1. ullmannite-type IrSbSe [P2_13]: a photovoltaic cell's simulation (drift-diffusion, with HSE06's gap and AMSET on r²SCAN's bands) power conversion efficiency under lamp illumination 15.9 %, FF (lamp illumination) 78 %, short-circuit current density Jsc normalized to lamp irradiance 256 mA/W, PV cell open circuit voltage under lamp irradiation 0.80 V